Simulation summary

At the MS-PBEl level, ScCdGaAl [Pmmm] shows a near-Fermi-level density of states (DOS, window half-width ≈ 0.2 eV) of 0.312 states/eV per atom and a Fermi velocity averaged over the Fermi surface of 8.021 10⁵ m/s.
According to DFT (r2SCAN), Mg16Zn12Sn [Cm] has a product of resistivity and electron mean free path along the least favourable axis of 24.5 ×10⁻¹⁶ Ω m².